Ba₃HfF₁₀ (space group Cmcm, orthorhombic), substitutional O impurity at the F site (OF), 8g site at (0.16, 0.6, 0.25) / r²SCAN with HSE06 band edges / 0–0 transition energy for electron capture starting from charge state 0 4.90 eV / lattice reorganization energy λ (e⁻ capture, initial q = 0) 2.13 eV / avg. phonon energy (e⁻ capture at q = 0) 39 meV / lower bound on the electron–phonon coupling strength (Huang–Rhys S) for electron capture at defect charge 0 54.9 / free-to-bound emission peak (radiative electron capture, initial q = 0) 2.77 eV
cubic SrTiO₃ (space group Pm3̄m, cubic), substitutional Ru impurity at the Sr site (RuSr) / HSE06 (remark: The perfect crystal gains by a distortion that a defect or a carrier set off in the larger supercell, so it is probably unstable at 0 K, and these numbers are for the undistorted form) / 0–0 transition energy for electron capture starting from charge state +2 1.69 eV / lattice reorganization energy λ (e⁻ capture, initial q = +2) 0.95 eV / avg. phonon energy (e⁻ capture at q = +2) 73 meV / classical barrier height E_b for radiationless electron capture at defect charge +2 0.14 eV / free-to-bound emission peak (radiative electron capture, initial q = +2) 0.74 eV / FWHM at room temperature of the luminescence from electron capture by a centre of charge +2 0.66 eV
Ca₂Al₂Hf₂O₉ (space group Pbcn, orthorhombic), substitutional Li impurity at the Ca site (LiCa) / r²SCAN with HSE06 band edges (remark: further charges may be stable) / 0–0 transition energy for electron capture starting from charge state 0 5.30 eV / lattice reorganization energy λ (e⁻ capture, initial q = 0) 1.41 eV / avg. phonon energy (e⁻ capture at q = 0) 61 meV / lower bound on the electron–phonon coupling strength (Huang–Rhys S) for electron capture at defect charge 0 23.3 / classical barrier height E_b for radiationless electron capture at defect charge 0 2.69 eV / free-to-bound emission peak (radiative electron capture, initial q = 0) 3.89 eV
SrGa₂Si₂O₈ (space group C2/c, monoclinic), substitutional Mg impurity at the Ga site (MgGa), 8f site, fractional coordinates 0.13, 0.07, 0.88 / r²SCAN with HSE06 band edges (remark: further charges may be stable) / 0–0 transition energy for electron capture starting from charge state 0 3.80 eV / lattice reorganization energy λ (e⁻ capture, initial q = 0) 1.50 eV / avg. phonon energy (e⁻ capture at q = 0) 70 meV / classical barrier height E_b for radiationless electron capture at defect charge 0 0.88 eV / free-to-bound emission peak (radiative electron capture, initial q = 0) 2.30 eV / FWHM at room temperature of the luminescence from electron capture by a centre of charge 0 0.82 eV
sinoite (Si₂ON₂), substitutional Na impurity at the Si site (NaSi) / r²SCAN with HSE06 band edges / 0–0 transition energy for electron capture starting from charge state -2 3.06 eV / lattice reorganization energy λ (e⁻ capture, initial q = -2) 0.98 eV / avg. phonon energy (e⁻ capture at q = -2) 99 meV / lower bound on the electron–phonon coupling strength (Huang–Rhys S) for electron capture at defect charge -2 9.9 / classical barrier height E_b for radiationless electron capture at defect charge -2 1.11 eV / free-to-bound emission peak (radiative electron capture, initial q = -2) 2.08 eV
GaN, substitutional Ca impurity at the Ga site (CaGa) / HSE06 (remark: further charges may be stable) / 0–0 transition energy for electron capture starting from charge state 0 2.71 eV / lattice reorganization energy λ (e⁻ capture, initial q = 0) 0.54 eV / avg. phonon energy (e⁻ capture at q = 0) 57 meV / lower bound on the electron–phonon coupling strength (Huang–Rhys S) for electron capture at defect charge 0 9.6 / classical barrier height E_b for radiationless electron capture at defect charge 0 2.15 eV / free-to-bound emission peak (radiative electron capture, initial q = 0) 2.17 eV
Ba3Sr4O7 (space group Immm), Ba vacancy, site 4i at 0 0 0.15 / r²SCAN with HSE06 band edges (remark: further charges may be stable) / 0–0 transition energy for electron capture starting from charge state -1 2.99 eV / lattice reorganization energy λ (e⁻ capture, initial q = -1) 0.84 eV / avg. phonon energy (e⁻ capture at q = -1) 39 meV / lower bound on the electron–phonon coupling strength (Huang–Rhys S) for electron capture at defect charge -1 21.7 / classical barrier height E_b for radiationless electron capture at defect charge -1 1.37 eV / free-to-bound emission peak (radiative electron capture, initial q = -1) 2.15 eV
Ba(PF₆)F (space group P1̄, triclinic), substitutional K impurity at the Ba site (KBa) / r²SCAN with HSE06 band edges (remark: further charges may be stable) / 0–0 transition energy for electron capture starting from charge state 0 5.89 eV / lattice reorganization energy λ (e⁻ capture, initial q = 0) 2.81 eV / avg. phonon energy (e⁻ capture at q = 0) 47 meV / lower bound on the electron–phonon coupling strength (Huang–Rhys S) for electron capture at defect charge 0 60.4 / classical barrier height E_b for radiationless electron capture at defect charge 0 0.84 eV / free-to-bound emission peak (radiative electron capture, initial q = 0) 3.08 eV
MgSeO₄ (space group Cmcm, orthorhombic), H at an interstitial site (Hᵢ) / r²SCAN with HSE06 band edges / zero-phonon line (ZPL) for hole capture at q = 0 3.60 eV / Franck-Condon shift d_FC for capture of a hole by a center of charge 0 2.13 eV / mean phonon energy E_ph for capture of a hole by the 0 charge state 62 meV / lower bound on the HR factor for hole capture at charge 0 34.5 / classical barrier for nonradiative hole capture in charge state 0 0.26 eV / E_em (radiative h⁺ capture, initial charge 0) 1.47 eV
GaAs, C at an interstitial site (Cᵢ) / r²SCAN with HSE06 band edges / 0–0 transition energy for electron capture starting from charge state +1 0.99 eV / avg. phonon energy (e⁻ capture at q = +1) 9 meV / classical barrier height E_b for radiationless electron capture at defect charge +1 0.01 eV
Ag₂GeS₃ (space group Cmc2₁, orthorhombic), substitutional vanadium impurity at the Ge site / r²SCAN with HSE06 band edges / 0–0 transition energy for electron capture starting from charge state +1 1.14 eV / lattice reorganization energy λ (e⁻ capture, initial q = +1) 0.22 eV / avg. phonon energy (e⁻ capture at q = +1) 29 meV / lower bound on the electron–phonon coupling strength (Huang–Rhys S) for electron capture at defect charge +1 7.5 / classical barrier height E_b for radiationless electron capture at defect charge +1 0.97 eV / free-to-bound emission peak (radiative electron capture, initial q = +1) 0.92 eV
Si₂(CN₂)N₂ (space group Aea2, orthorhombic), Ti at an interstitial site (Tiᵢ) / DD-RSH-CAM / zero-phonon line (ZPL) for hole capture at q = +1 3.73 eV / Franck-Condon shift d_FC for capture of a hole by a center of charge +1 2.19 eV / mean phonon energy E_ph for capture of a hole by the +1 charge state 76 meV / lower bound on the HR factor for hole capture at charge +1 28.9 / classical barrier for nonradiative hole capture in charge state +1 0.27 eV / E_em (radiative h⁺ capture, initial charge +1) 1.54 eV
delta-BiB₃O₆, substitutional F impurity at the O site (FO), site at 0.21 0.31 0.54, multiplicity 4, Wyckoff letter a / r²SCAN with HSE06 band edges (remark: further charges may be stable) / zero-phonon line (ZPL) for hole capture at q = 0 4.19 eV / Franck-Condon shift d_FC for capture of a hole by a center of charge 0 1.08 eV / mean phonon energy E_ph for capture of a hole by the 0 charge state 73 meV / classical barrier for nonradiative hole capture in charge state 0 2.23 eV / E_em (radiative h⁺ capture, initial charge 0) 3.11 eV / emission linewidth at room temperature for hole capture by the 0 charge state 0.70 eV
orthorhombic Sr2Si (space group Pnma), Ni on Sr's site, site 4c at 0.15 0.25 0.58 / r²SCAN with HSE06 band edges (remark: further charges may be stable) / zero-phonon line (ZPL) for hole capture at q = +1 0.44 eV / Franck-Condon shift d_FC for capture of a hole by a center of charge +1 0.14 eV / mean phonon energy E_ph for capture of a hole by the +1 charge state 17 meV / lower bound on the HR factor for hole capture at charge +1 8.7 / classical barrier for nonradiative hole capture in charge state +1 0.15 eV / E_em (radiative h⁺ capture, initial charge +1) 0.29 eV
KAsF6 (space group R-3m), O on F's site / r²SCAN with HSE06 band edges / zero-phonon line (ZPL) for hole capture at q = -1 4.75 eV / Franck-Condon shift d_FC for capture of a hole by a center of charge -1 1.82 eV / mean phonon energy E_ph for capture of a hole by the -1 charge state 63 meV / lower bound on the HR factor for hole capture at charge -1 28.8 / classical barrier for nonradiative hole capture in charge state -1 1.18 eV / E_em (radiative h⁺ capture, initial charge -1) 2.93 eV
NaZnPO4 (space group P21/c), Mg on Na's site / r²SCAN with HSE06 band edges (remark: further charges may be stable) / zero-phonon line (ZPL) for hole capture at q = 0 4.94 eV / Franck-Condon shift d_FC for capture of a hole by a center of charge 0 2.44 eV / mean phonon energy E_ph for capture of a hole by the 0 charge state 52 meV / lower bound on the HR factor for hole capture at charge 0 47.1 / classical barrier for nonradiative hole capture in charge state 0 0.64 eV / E_em (radiative h⁺ capture, initial charge 0) 2.50 eV